1. titanium dioxide in C2/c, No. 15: GFN1-xTB (tight binding) (remark: doubtful: it relaxed to a cell whose proportions differ from the given one's by over 8%) cell volume 655.8 Å³, number of formula units Z 16
2. Mg2ZnO3 in P3m1: LDA cell volume (Z = 2) 137.7 Å³
3. SrCu₃O₃ in Cmmm, No. 65: r²SCAN cell volume (Z = 20) 1812 Å³
4. CsPu2Cl11 in Ibam: r²SCAN+U cell volume (Z = 4) 2152 Å³, volume per atom 38.42 Å³
5. In₃AlSb₄ in P4̄3m, No. 215: r²SCAN+rVV10 cell volume 265.3 Å³, number of formula units Z 1, volume per atom 33.16 Å³
6. Ni₃Ge₄ in R3̄m, No. 166: SevenNet-l3i5 (machine-learned potential) cell volume (hexagonal axes) 306.6 Å³, number of formula units Z 3, volume per atom 14.60 Å³
7. LuMnPO in Pmc2₁, No. 26: r²SCAN cell volume (8 atoms) 139.6 Å³
8. LaCeIr₂Ga₆ in Amm2, No. 38: SOGGA cell volume 375.6 Å³, number of formula units Z 2
9. alpha-tantalum: LDA cell volume 34.42 Å³, number of atoms in the cell 2
10. thallium iodide in R3̄, No. 148: r²SCAN+rVV10 cell volume (hexagonal axes) 1473 Å³, number of atoms in the cell 36
11. In₄AlP₃As₂ in Cm, No. 8: LDA cell volume 496.6 Å³, number of formula units Z 2, volume per atom 24.83 Å³
12. HgTlF₆ in P1̄, No. 2: rVV10 cell volume 125.9 Å³, number of atoms in the cell 8
13. KLiSO4 in Pna21: r²SCAN cell volume (28 atoms) 390.6 Å³, volume per atom 13.95 Å³
14. TaMo₇PdAu₃ in C2/m, No. 12: r²SCAN cell volume (48 atoms) 777.1 Å³
15. NaBF4 in Cc: PBE cell volume 536.4 Å³, number of formula units Z 4
16. PdS₂Cl₂ in C2/m, No. 12: HSE06+D3(BJ) cell volume (10 atoms) 200.0 Å³